Computed values

Formula, Space group, Functional, Result
Y3Se2, P-3m1, r2SCAN+rVV10, field gradient Vzz (Se) 2.48 ×10²¹ V/m²; field gradient's asymmetry (Se) 0.00
V3SI7, Cm, r2SCAN+U+rVV10, field gradient Vzz (S) 0.85 ×10²¹ V/m²; field gradient's asymmetry (S) 0.65; quadrupole coupling size (S) 1.43 MHz; highest NQR line (S) 0.764 MHz
Al5 Ba1 Ni2, Immm, r2SCAN, field gradient Vzz (Ba) 8.82 ×10²¹ V/m²; field gradient's asymmetry (Ba) 0.80; quadrupole coupling size (Ba) 50.3 MHz; highest NQR line (Ba) 27.7 MHz; field gradient Vzz (Ni) -1.23 ×10²¹ V/m²; field gradient's asymmetry (Ni) 0.48
Ba1 Ca1 Cu1 Sr2, P4/mmm, r2SCAN, field gradient Vzz (Ba) -0.03 ×10²¹ V/m²; field gradient Vzz (Sr) -6.26 ×10²¹ V/m²; field gradient's asymmetry (Sr) 0.05; quadrupole coupling size (Sr) 46.1 MHz; highest NQR line (Sr) 7.69 MHz; field gradient Vzz (Ca) -2.81 ×10²¹ V/m²
Sr2Zn15Al2, R-3m, r2SCAN, field gradient Vzz (Sr) 0.23 ×10²¹ V/m²; field gradient's asymmetry (Sr) 0.00; quadrupole coupling size (Sr) 1.72 MHz; highest NQR line (Sr) 0.287 MHz; field gradient Vzz (Al) -1.96 ×10²¹ V/m²; field gradient's asymmetry (Al) 0.00
Ag2 Cu1 Zn5, I4/mmm, r2SCAN, field gradient Vzz (Cu) 0.82 ×10²¹ V/m²; field gradient's asymmetry (Cu) 0.00; quadrupole coupling size (Cu) 4.37 MHz; highest NQR line (Cu) 2.18 MHz; field gradient Vzz (Ag) 2.66 ×10²¹ V/m²; field gradient's asymmetry (Ag) 0.00
Ag1 Ca1 F6 Ir1, P-31c, r2SCAN, field gradient Vzz (Ag) 1.81 ×10²¹ V/m²; field gradient's asymmetry (Ag) 0.00; field gradient Vzz (Ca) 3.22 ×10²¹ V/m²; field gradient's asymmetry (Ca) 0.00; quadrupole coupling size (Ca) 3.18 MHz; highest NQR line (Ca) 0.681 MHz
FeNi2Zn, Pmmm, r2SCAN, field gradient Vzz (Zn) 1.51 ×10²¹ V/m²; field gradient's asymmetry (Zn) 0.37; quadrupole coupling size (Zn) 4.44 MHz; highest NQR line (Zn) 1.30 MHz
Ge1 Mg1 O5 Sn1, C2/c, r2SCAN, field gradient Vzz (Mg) 3.42 ×10²¹ V/m²; field gradient's asymmetry (Mg) 0.40; quadrupole coupling size (Mg) 16.5 MHz; highest NQR line (Mg) 4.80 MHz; field gradient Vzz (Sn) -8.92 ×10²¹ V/m²; field gradient's asymmetry (Sn) 0.84
As1 Ca1 Cl3 Sr2, P4/mmm, r2SCAN+rVV10, field gradient Vzz (Sr) -9.91 ×10²¹ V/m²; field gradient's asymmetry (Sr) 0.23; quadrupole coupling size (Sr) 73.1 MHz; highest NQR line (Sr) 12.1 MHz; field gradient Vzz (Ca) -5.62 ×10²¹ V/m²; field gradient's asymmetry (Ca) 0.00
F6 Ga2 Mn1, C2/c, r2SCAN+U, field gradient Vzz (Mn) 1.81 ×10²¹ V/m²; field gradient's asymmetry (Mn) 0.96; quadrupole coupling size (Mn) 14.5 MHz; highest NQR line (Mn) 3.85 MHz; field gradient Vzz (Ga) -12.2 ×10²¹ V/m²; field gradient's asymmetry (Ga) 0.22
Mo1 S10 Ta4, Cm, r2SCAN+rVV10, field gradient Vzz (Mo) -6.43 ×10²¹ V/m²; field gradient's asymmetry (Mo) 0.92; quadrupole coupling size (Mo) 3.42 MHz; highest NQR line (Mo) 0.916 MHz
Cd3 Gd3 Rh2, P-62m, r2SCAN, field gradient Vzz (Cd) 8.62 ×10²¹ V/m²; field gradient's asymmetry (Cd) 0.55
Mg3 Ni2 Y3, C2/m, r2SCAN, field gradient Vzz (Ni) 3.08 ×10²¹ V/m²; field gradient's asymmetry (Ni) 0.11; quadrupole coupling size (Ni) 12.0 MHz; highest NQR line (Ni) 6.04 MHz
C28H22N2O18Sm2, P-1, r2SCAN+rVV10, field gradient Vzz (N) -4.93 ×10²¹ V/m²; field gradient's asymmetry (N) 0.22; quadrupole coupling size (N) 2.44 MHz; highest NQR line (N) 1.96 MHz
Al1 In2 Pt9, P4/mmm, r2SCAN, field gradient Vzz (In) 1.35 ×10²¹ V/m²; field gradient's asymmetry (In) 0.00; quadrupole coupling size (In) 25.2 MHz; highest NQR line (In) 4.20 MHz; field gradient Vzz (Al) -0.40 ×10²¹ V/m²; field gradient's asymmetry (Al) 0.00
Ca2 Sn1 Zn5, Cmcm, r2SCAN, field gradient Vzz (Sn) -7.46 ×10²¹ V/m²; field gradient's asymmetry (Sn) 0.05
Cl6 La1 Pb1 Rb1, P-31c, r2SCAN+rVV10, field gradient Vzz (Rb) 1.31 ×10²¹ V/m²; field gradient's asymmetry (Rb) 0.00; quadrupole coupling size (Rb) 4.23 MHz; highest NQR line (Rb) 2.12 MHz; field gradient Vzz (Pb) 3.96 ×10²¹ V/m²; field gradient's asymmetry (Pb) 0.00
Cl6 Hg1 Rb1 Sc1, P-31c, r2SCAN+rVV10, field gradient Vzz (Rb) -1.55 ×10²¹ V/m²; field gradient's asymmetry (Rb) 0.00; quadrupole coupling size (Rb) 5.02 MHz; highest NQR line (Rb) 2.51 MHz; field gradient Vzz (Sc) -0.42 ×10²¹ V/m²; field gradient's asymmetry (Sc) 0.00
lithiowodginite (LiTa3O8), -, r2SCAN, field gradient Vzz (Li) -0.027 ×10²¹ V/m²; field gradient's asymmetry (Li) 0.89; quadrupole coupling size (Li) 0.026 MHz; highest NQR line (Li) 0.015 MHz
RbTl2PaF8, I-4m2, r2SCAN, field gradient Vzz (F) 4.82 ×10²¹ V/m²; field gradient's asymmetry (F) 0.17
Ba1 Cl6 Cr1 Rb1, P-31c, r2SCAN+U+rVV10, field gradient Vzz (Cl) 11.3 ×10²¹ V/m²; field gradient's asymmetry (Cl) 0.26; quadrupole coupling size (Cl) 22.4 MHz; highest NQR line (Cl) 11.3 MHz
Ag2 Cu4 La3, C2/m, r2SCAN, field gradient Vzz (Ag) 11.0 ×10²¹ V/m²; field gradient's asymmetry (Ag) 0.16
CeBr3, P63/m, r2SCAN+U, field gradient Vzz (Br) -9.67 ×10²¹ V/m²; field gradient's asymmetry (Br) 0.49; quadrupole coupling size (Br) 72.2 MHz; highest NQR line (Br) 37.5 MHz
TlCuPuBr5, C2/c, r2SCAN+U, field gradient Vzz (Tl) 14.6 ×10²¹ V/m²; field gradient's asymmetry (Tl) 0.20; field gradient Vzz (Cu) -0.58 ×10²¹ V/m²; field gradient's asymmetry (Cu) 0.44; quadrupole coupling size (Cu) 3.10 MHz; highest NQR line (Cu) 1.60 MHz
Ni4Rh4Pt, I4/mmm, r2SCAN, field gradient Vzz (Ni) 1.73 ×10²¹ V/m²; field gradient's asymmetry (Ni) 0.75; quadrupole coupling size (Ni) 6.77 MHz; highest NQR line (Ni) 3.69 MHz; field gradient Vzz (Rh) -0.96 ×10²¹ V/m²; field gradient's asymmetry (Rh) 0.38
Al1 Br4 Cu1, P-42c, r2SCAN+rVV10, field gradient Vzz (Cu) -0.43 ×10²¹ V/m²; field gradient's asymmetry (Cu) 0.00; quadrupole coupling size (Cu) 2.29 MHz; highest NQR line (Cu) 1.14 MHz; field gradient Vzz (Al) 0.174 ×10²¹ V/m²; field gradient's asymmetry (Al) 0.98
Ba1 H2 Ni3 O10 V2, R-3m, r2SCAN+U, field gradient Vzz (H) 3.20 ×10²¹ V/m²; field gradient's asymmetry (H) 0.00; quadrupole coupling size (H) 0.221 MHz; highest NQR line (H) 0.166 MHz
Y2NiGa, P4/mmm, r2SCAN, field gradient Vzz (Y) -0.22 ×10²¹ V/m²; field gradient's asymmetry (Y) 0.00; field gradient Vzz (Ni) 0.30 ×10²¹ V/m²; field gradient's asymmetry (Ni) 0.00; quadrupole coupling size (Ni) 1.18 MHz; highest NQR line (Ni) 0.590 MHz
Cr1 Pt9 V2, P4/mmm, r2SCAN, field gradient Vzz (V) -1.72 ×10²¹ V/m²; field gradient's asymmetry (V) 0.00; quadrupole coupling size (V) 2.17 MHz; highest NQR line (V) 0.464 MHz; field gradient Vzz (Cr) -0.99 ×10²¹ V/m²; field gradient's asymmetry (Cr) 0.00
Al3 Pd3 Pt1 Si1, R3, r2SCAN, field gradient Vzz (Pd) -1.16 ×10²¹ V/m²; field gradient's asymmetry (Pd) 0.99; quadrupole coupling size (Pd) 18.5 MHz; highest NQR line (Pd) 4.91 MHz; field gradient Vzz (Al) -1.43 ×10²¹ V/m²; field gradient's asymmetry (Al) 0.53
Ag5 In1 Mg2, Pbam, r2SCAN, field gradient Vzz (Mg) -0.19 ×10²¹ V/m²; field gradient's asymmetry (Mg) 0.19; quadrupole coupling size (Mg) 0.896 MHz; highest NQR line (Mg) 0.267 MHz; field gradient Vzz (In) 2.86 ×10²¹ V/m²; field gradient's asymmetry (In) 0.08